Calculated properties

At the DFT (r2SCAN) level, InMg$_2$SbO$_6$ (R3, No. 146) shows a conduction-band effective mass of 0.33 m_0.